First-principles data

Calculations on hole carriers in orthorhombic In3BF6 [Cmcm, orthorhombic] with r2SCAN + spin-orbit coupling yield a Seebeck coefficient S at T = 300 K and doping concentration 1e+18 cm⁻³ of 573 μV K⁻¹, a Seebeck coefficient S at T = 300 K and doping concentration 1e+19 cm⁻³ of 375 μV K⁻¹, a Seebeck coefficient S at T = 300 K and doping concentration 1e+20 cm⁻³ of 183 μV K⁻¹ and a Seebeck coefficient S at T = 300 K and doping concentration 1e+21 cm⁻³ of 42 μV K⁻¹. Calculations on hole carriers in skutterudite CoP3 with r2SCAN + spin-orbit coupling (remark: The undoped crystal's own electrons and holes change the coefficient by 10 μV/K or more up to 10¹⁹ per cm³ at 300 K, up to 10¹⁹ at 600 K and up to 10²⁰ at 900 K, and the second set's often at heavier doping and lower temperature too. Those values hang on the overlap, and on giving electrons and holes the same relaxation time. r2SCAN can close a real gap. HSE06 gives these bands a gap of 0.17 eV) yield a Seebeck coefficient S at T = 300 K and doping concentration 1e+18 cm⁻³ of 0 μV K⁻¹, a Seebeck coefficient S at T = 300 K and doping concentration 1e+19 cm⁻³ of 23 μV K⁻¹ and a Seebeck coefficient S at T = 300 K and doping concentration 1e+20 cm⁻³ of 28 μV K⁻¹. Calculations on electrons as charge carriers in orthorhombic GaNaCl4 [P2_12_12_1, orthorhombic] with r2SCAN + spin-orbit coupling yield a Seebeck coefficient S at T = 300 K and doping concentration 1e+18 cm⁻³ of -423 μV K⁻¹, a Seebeck coefficient S at T = 300 K and doping concentration 1e+19 cm⁻³ of -230 μV K⁻¹ and a Seebeck coefficient S at T = 300 K and doping concentration 1e+20 cm⁻³ of -78 μV K⁻¹. Calculations on electrons in CaZrO3 [R3c] with r2SCAN + spin-orbit coupling yield a Seebeck coefficient S at T = 300 K and doping concentration 1e+18 cm⁻³ of -644 μV K⁻¹, a Seebeck coefficient S at T = 300 K and doping concentration 1e+19 cm⁻³ of -446 μV K⁻¹, a Seebeck coefficient S at T = 300 K and doping concentration 1e+20 cm⁻³ of -253 μV K⁻¹ and a Seebeck coefficient S at T = 300 K and doping concentration 1e+21 cm⁻³ of -104 μV K⁻¹. Calculations on holes in RbGaH2AsO4F3 [C2/c] with r2SCAN + spin-orbit coupling (remark: The holes are so heavy that they may hop rather than move in bands, which the calculation assumes) yield a Seebeck coefficient S at T = 300 K and doping concentration 1e+18 cm⁻³ of 781 μV K⁻¹, a Seebeck coefficient S at T = 300 K and doping concentration 1e+19 cm⁻³ of 582 μV K⁻¹, a Seebeck coefficient S at T = 300 K and doping concentration 1e+20 cm⁻³ of 384 μV K⁻¹ and a Seebeck coefficient S at T = 300 K and doping concentration 1e+21 cm⁻³ of 187 μV K⁻¹. With r2SCAN + spin-orbit coupling, we obtain for hole carriers in 2H-InAs (remark: The undoped crystal's own electrons and holes change the coefficient by 10 μV/K or more up to 10¹⁸ per cm³ at 300 K, up to 10¹⁹ at 600 K and up to 10¹⁹ at 900 K, and the second set's often at heavier doping and lower temperature too. Those values, of which some even have their sign reversed, hang on the gap, and on giving electrons and holes the same relaxation time. r2SCAN usually makes a gap too narrow. HSE06 gives these bands a gap of 0.36 eV) a Seebeck coefficient S at T = 300 K and doping concentration 1e+18 cm⁻³ of 287 μV K⁻¹, a Seebeck coefficient S at T = 300 K and doping concentration 1e+19 cm⁻³ of 225 μV K⁻¹, a Seebeck coefficient S at T = 300 K and doping concentration 1e+20 cm⁻³ of 100 μV K⁻¹ and a Seebeck coefficient S at T = 300 K and doping concentration 1e+21 cm⁻³ of 38 μV K⁻¹. With HSE06 + spin-orbit coupling, we obtain for electrons as charge carriers in trigonal AlBaSiH [P3m1, trigonal] a Seebeck coefficient S at T = 300 K and doping concentration 1e+18 cm⁻³ of -546 μV K⁻¹, a Seebeck coefficient S at T = 300 K and doping concentration 1e+19 cm⁻³ of -348 μV K⁻¹, a Seebeck coefficient S at T = 300 K and doping concentration 1e+20 cm⁻³ of -157 μV K⁻¹ and a Seebeck coefficient S at T = 300 K and doping concentration 1e+21 cm⁻³ of -34 μV K⁻¹. With r2SCAN + spin-orbit coupling, we obtain for electrons as charge carriers in rhombohedral Ba2SrAs2O8 [R-3m, rhombohedral] a Seebeck coefficient S at T = 300 K and doping concentration 1e+18 cm⁻³ of -385 μV K⁻¹, a Seebeck coefficient S at T = 300 K and doping concentration 1e+19 cm⁻³ of -197 μV K⁻¹ and a Seebeck coefficient S at T = 300 K and doping concentration 1e+20 cm⁻³ of -61 μV K⁻¹. Calculations on electrons as charge carriers in cubic NbSmBa2O6 [Fm-3m, cubic] with HSE06 yield a Seebeck coefficient S at T = 300 K and doping concentration 1e+18 cm⁻³ of -661 μV K⁻¹, a Seebeck coefficient S at T = 300 K and doping concentration 1e+19 cm⁻³ of -462 μV K⁻¹, a Seebeck coefficient S at T = 300 K and doping concentration 1e+20 cm⁻³ of -266 μV K⁻¹ and a Seebeck coefficient S at T = 300 K and doping concentration 1e+21 cm⁻³ of -84 μV K⁻¹. Calculations on electrons as charge carriers in monoclinic Mo2Ho2C3 [C2/m, monoclinic] with r2SCAN + spin-orbit coupling (remark: The undoped crystal's own electrons and holes change the coefficient by 10 μV/K or more up to 10²¹ per cm³ at 300 K, up to 10²¹ at 600 K and up to 10²¹ at 900 K, and the second set's often at heavier doping and lower temperature too. Those values hang on the overlap, and on giving electrons and holes the same relaxation time. r2SCAN can close a real gap) yield a Seebeck coefficient S at T = 300 K and doping concentration 1e+18 cm⁻³ of -10 μV K⁻¹, a Seebeck coefficient S at T = 300 K and doping concentration 1e+19 cm⁻³ of -10 μV K⁻¹, a Seebeck coefficient S at T = 300 K and doping concentration 1e+20 cm⁻³ of -11 μV K⁻¹ and a Seebeck coefficient S at T = 300 K and doping concentration 1e+21 cm⁻³ of -12 μV K⁻¹. Calculations on holes in Cu2ZrTeS2 [C2/m] with HSE06 + spin-orbit coupling yield a Seebeck coefficient S at T = 300 K and doping concentration 1e+18 cm⁻³ of 425 μV K⁻¹, a Seebeck coefficient S at T = 300 K and doping concentration 1e+19 cm⁻³ of 232 μV K⁻¹ and a Seebeck coefficient S at T = 300 K and doping concentration 1e+20 cm⁻³ of 65 μV K⁻¹. With HSE06, we obtain for electrons as charge carriers in tetragonal TaHoBa2O6 [I4/m, tetragonal] a Seebeck coefficient S at T = 300 K and doping concentration 1e+18 cm⁻³ of -582 μV K⁻¹, a Seebeck coefficient S at T = 300 K and doping concentration 1e+19 cm⁻³ of -385 μV K⁻¹, a Seebeck coefficient S at T = 300 K and doping concentration 1e+20 cm⁻³ of -202 μV K⁻¹ and a Seebeck coefficient S at T = 300 K and doping concentration 1e+21 cm⁻³ of -73 μV K⁻¹. Calculations on electrons as charge carriers in α-Ti4Bi2O11 with r2SCAN + spin-orbit coupling yield a Seebeck coefficient S at T = 300 K and doping concentration 1e+18 cm⁻³ of -594 μV K⁻¹, a Seebeck coefficient S at T = 300 K and doping concentration 1e+19 cm⁻³ of -397 μV K⁻¹, a Seebeck coefficient S at T = 300 K and doping concentration 1e+20 cm⁻³ of -208 μV K⁻¹ and a Seebeck coefficient S at T = 300 K and doping concentration 1e+21 cm⁻³ of -65 μV K⁻¹. Calculations on electrons as charge carriers in cubic SrCsF3 [Pm-3m, cubic] with HSE06 + spin-orbit coupling yield a Seebeck coefficient S at T = 300 K and doping concentration 1e+18 cm⁻³ of -395 μV K⁻¹, a Seebeck coefficient S at T = 300 K and doping concentration 1e+19 cm⁻³ of -205 μV K⁻¹ and a Seebeck coefficient S at T = 300 K and doping concentration 1e+20 cm⁻³ of -64 μV K⁻¹. With r2SCAN + spin-orbit coupling, we obtain for hole carriers in monoclinic HgCu2GeSe3S [Cm, monoclinic] (remark: The undoped crystal's own electrons and holes change the coefficient by 10 μV/K or more up to 10¹⁹ per cm³ at 300 K, up to 10²⁰ at 600 K and up to 10²⁰ at 900 K, and the second set's often at heavier doping and lower temperature too. Those values, of which some even have their sign reversed, hang on the gap, and on giving electrons and holes the same relaxation time. r2SCAN usually makes a gap too narrow. HSE06 gives these bands a gap of 0.58 eV) a Seebeck coefficient S at T = 300 K and doping concentration 1e+18 cm⁻³ of -39 μV K⁻¹, a Seebeck coefficient S at T = 300 K and doping concentration 1e+19 cm⁻³ of 216 μV K⁻¹, a Seebeck coefficient S at T = 300 K and doping concentration 1e+20 cm⁻³ of 164 μV K⁻¹ and a Seebeck coefficient S at T = 300 K and doping concentration 1e+21 cm⁻³ of 63 μV K⁻¹. Calculations on electrons in Ag2CdGeTe3Se [Cm] with HSE06 + spin-orbit coupling yield a Seebeck coefficient S at T = 300 K and doping concentration 1e+18 cm⁻³ of -199 μV K⁻¹, a Seebeck coefficient S at T = 300 K and doping concentration 1e+19 cm⁻³ of -77 μV K⁻¹ and a Seebeck coefficient S at T = 300 K and doping concentration 1e+20 cm⁻³ of -50 μV K⁻¹. With r2SCAN + spin-orbit coupling, we obtain for hole carriers in FeSi-type GaPd (remark: The undoped crystal's own electrons and holes change the coefficient by 10 μV/K or more up to 10²¹ per cm³ at 300 K, up to 10²¹ at 600 K and up to 10²¹ at 900 K, and the second set's often at heavier doping and lower temperature too. Those values hang on the overlap, and on giving electrons and holes the same relaxation time. HSE06 gives these bands no gap) a Seebeck coefficient S at T = 300 K and doping concentration 1e+18 cm⁻³ of 8 μV K⁻¹, a Seebeck coefficient S at T = 300 K and doping concentration 1e+19 cm⁻³ of 8 μV K⁻¹, a Seebeck coefficient S at T = 300 K and doping concentration 1e+20 cm⁻³ of 8 μV K⁻¹ and a Seebeck coefficient S at T = 300 K and doping concentration 1e+21 cm⁻³ of 10 μV K⁻¹. Calculations on hole carriers in monoclinic AuAsO4 [C2/c, monoclinic] with r2SCAN + spin-orbit coupling yield a Seebeck coefficient S at T = 300 K and doping concentration 1e+18 cm⁻³ of 713 μV K⁻¹, a Seebeck coefficient S at T = 300 K and doping concentration 1e+19 cm⁻³ of 515 μV K⁻¹, a Seebeck coefficient S at T = 300 K and doping concentration 1e+20 cm⁻³ of 323 μV K⁻¹ and a Seebeck coefficient S at T = 300 K and doping concentration 1e+21 cm⁻³ of 162 μV K⁻¹. With r2SCAN + spin-orbit coupling, we obtain for hole carriers in hexagonal Mo3CsSe3 [P6_3/m, hexagonal] (remark: The undoped crystal's own electrons and holes change the coefficient by 10 μV/K or more up to 10²⁰ per cm³ at 300 K, up to 10²⁰ at 600 K and up to 10²⁰ at 900 K, and the second set's often at heavier doping and lower temperature too. Those values, of which some even have their sign reversed, hang on the gap, and on giving electrons and holes the same relaxation time. r2SCAN usually makes a gap too narrow. HSE06 gives these bands a gap of 0.02 eV) a Seebeck coefficient S at T = 300 K and doping concentration 1e+18 cm⁻³ of -1 μV K⁻¹ and a Seebeck coefficient S at T = 300 K and doping concentration 1e+19 cm⁻³ of 4 μV K⁻¹. With HSE06 + spin-orbit coupling, we obtain for hole carriers in monoclinic Sr5BaS6 [C2/m, monoclinic] a Seebeck coefficient S at T = 300 K and doping concentration 1e+18 cm⁻³ of 542 μV K⁻¹, a Seebeck coefficient S at T = 300 K and doping concentration 1e+19 cm⁻³ of 346 μV K⁻¹, a Seebeck coefficient S at T = 300 K and doping concentration 1e+20 cm⁻³ of 168 μV K⁻¹ and a Seebeck coefficient S at T = 300 K and doping concentration 1e+21 cm⁻³ of 73 μV K⁻¹. Calculations on electrons as charge carriers in tetragonal AlGaZnSe4 [I-4, tetragonal] with r2SCAN + spin-orbit coupling yield a Seebeck coefficient S at T = 300 K and doping concentration 1e+18 cm⁻³ of -287 μV K⁻¹, a Seebeck coefficient S at T = 300 K and doping concentration 1e+19 cm⁻³ of -117 μV K⁻¹ and a Seebeck coefficient S at T = 300 K and doping concentration 1e+20 cm⁻³ of -55 μV K⁻¹. Calculations on hole carriers in hexagonal CdSe with HSE06 + spin-orbit coupling yield a Seebeck coefficient S at T = 300 K and doping concentration 1e+18 cm⁻³ of 506 μV K⁻¹, a Seebeck coefficient S at T = 300 K and doping concentration 1e+19 cm⁻³ of 312 μV K⁻¹, a Seebeck coefficient S at T = 300 K and doping concentration 1e+20 cm⁻³ of 138 μV K⁻¹ and a Seebeck coefficient S at T = 300 K and doping concentration 1e+21 cm⁻³ of 40 μV K⁻¹. Calculations on electrons in Hg2ZnS3 [Cmc21] with r2SCAN + spin-orbit coupling (remark: The undoped crystal's own electrons and holes change the coefficient by 10 μV/K or more up to 10¹⁸ per cm³ at 900 K, and the second set's often at heavier doping and lower temperature too. Those values hang on the gap, and on giving electrons and holes the same relaxation time. r2SCAN usually makes a gap too narrow. HSE06 gives these bands a gap of 1.25 eV) yield a Seebeck coefficient S at T = 300 K and doping concentration 1e+18 cm⁻³ of -189 μV K⁻¹ and a Seebeck coefficient S at T = 300 K and doping concentration 1e+19 cm⁻³ of -63 μV K⁻¹. With HSE06 + spin-orbit coupling, we obtain for electrons as charge carriers in monoclinic AlAuTe [C2/m, monoclinic] a Seebeck coefficient S at T = 300 K and doping concentration 1e+18 cm⁻³ of -9 μV K⁻¹, a Seebeck coefficient S at T = 300 K and doping concentration 1e+19 cm⁻³ of -9 μV K⁻¹, a Seebeck coefficient S at T = 300 K and doping concentration 1e+20 cm⁻³ of -13 μV K⁻¹ and a Seebeck coefficient S at T = 300 K and doping concentration 1e+21 cm⁻³ of -26 μV K⁻¹. Calculations on electrons in Na2CaP2O7 [P-1] with r2SCAN + spin-orbit coupling yield a Seebeck coefficient S at T = 300 K and doping concentration 1e+18 cm⁻³ of -412 μV K⁻¹, a Seebeck coefficient S at T = 300 K and doping concentration 1e+19 cm⁻³ of -221 μV K⁻¹ and a Seebeck coefficient S at T = 300 K and doping concentration 1e+20 cm⁻³ of -72 μV K⁻¹. Calculations on electrons in RbAuCl4 [C2/c] with r2SCAN + spin-orbit coupling (remark: The electrons are so heavy that they may hop rather than move in bands, which the calculation assumes) yield a Seebeck coefficient S at T = 300 K and doping concentration 1e+18 cm⁻³ of -776 μV K⁻¹, a Seebeck coefficient S at T = 300 K and doping concentration 1e+19 cm⁻³ of -578 μV K⁻¹, a Seebeck coefficient S at T = 300 K and doping concentration 1e+20 cm⁻³ of -379 μV K⁻¹ and a Seebeck coefficient S at T = 300 K and doping concentration 1e+21 cm⁻³ of -178 μV K⁻¹. With HSE06 + spin-orbit coupling, we obtain for hole carriers in tetragonal Ca2Sb [I4/mmm, tetragonal] a Seebeck coefficient S at T = 300 K and doping concentration 1e+18 cm⁻³ of 611 μV K⁻¹, a Seebeck coefficient S at T = 300 K and doping concentration 1e+19 cm⁻³ of 414 μV K⁻¹, a Seebeck coefficient S at T = 300 K and doping concentration 1e+20 cm⁻³ of 225 μV K⁻¹ and a Seebeck coefficient S at T = 300 K and doping concentration 1e+21 cm⁻³ of 76 μV K⁻¹. With HSE06 + spin-orbit coupling, we obtain for hole carriers in monoclinic NbAlO4 [C2/m, monoclinic] (remark: The holes are so heavy that they may hop rather than move in bands, which the calculation assumes) a Seebeck coefficient S at T = 300 K and doping concentration 1e+18 cm⁻³ of 720 μV K⁻¹, a Seebeck coefficient S at T = 300 K and doping concentration 1e+19 cm⁻³ of 521 μV K⁻¹, a Seebeck coefficient S at T = 300 K and doping concentration 1e+20 cm⁻³ of 323 μV K⁻¹ and a Seebeck coefficient S at T = 300 K and doping concentration 1e+21 cm⁻³ of 127 μV K⁻¹. Calculations on electrons as charge carriers in monoclinic V2SrO6 [C2/c, monoclinic] with HSE06 + spin-orbit coupling yield a Seebeck coefficient S at T = 300 K and doping concentration 1e+18 cm⁻³ of -698 μV K⁻¹, a Seebeck coefficient S at T = 300 K and doping concentration 1e+19 cm⁻³ of -500 μV K⁻¹, a Seebeck coefficient S at T = 300 K and doping concentration 1e+20 cm⁻³ of -306 μV K⁻¹ and a Seebeck coefficient S at T = 300 K and doping concentration 1e+21 cm⁻³ of -136 μV K⁻¹. With r2SCAN + spin-orbit coupling, we obtain for hole carriers in rhombohedral Na3RhN6O12 [R-3m, rhombohedral] a Seebeck coefficient S at T = 300 K and doping concentration 1e+18 cm⁻³ of 742 μV K⁻¹, a Seebeck coefficient S at T = 300 K and doping concentration 1e+19 cm⁻³ of 544 μV K⁻¹, a Seebeck coefficient S at T = 300 K and doping concentration 1e+20 cm⁻³ of 346 μV K⁻¹ and a Seebeck coefficient S at T = 300 K and doping concentration 1e+21 cm⁻³ of 149 μV K⁻¹. With r2SCAN + spin-orbit coupling, we obtain for hole carriers in monoclinic Bi10O24Se3 [C2, monoclinic] (remark: The holes are so heavy that they may hop rather than move in bands, which the calculation assumes) a Seebeck coefficient S at T = 300 K and doping concentration 1e+18 cm⁻³ of 714 μV K⁻¹, a Seebeck coefficient S at T = 300 K and doping concentration 1e+19 cm⁻³ of 516 μV K⁻¹, a Seebeck coefficient S at T = 300 K and doping concentration 1e+20 cm⁻³ of 317 μV K⁻¹ and a Seebeck coefficient S at T = 300 K and doping concentration 1e+21 cm⁻³ of 111 μV K⁻¹. Calculations on electrons as charge carriers in tetragonal SnMgN2 [I-42d, tetragonal] with HSE06 + spin-orbit coupling yield a Seebeck coefficient S at T = 300 K and doping concentration 1e+18 cm⁻³ of -282 μV K⁻¹, a Seebeck coefficient S at T = 300 K and doping concentration 1e+19 cm⁻³ of -112 μV K⁻¹ and a Seebeck coefficient S at T = 300 K and doping concentration 1e+20 cm⁻³ of -30 μV K⁻¹.